First-principles data

* YRuGa3 (Pm-3m): r²SCAN bulk modulus B 121 GPa
* Ca3O5Ti (P4/nmm): r²SCAN computed bandgap energy 3.60 eV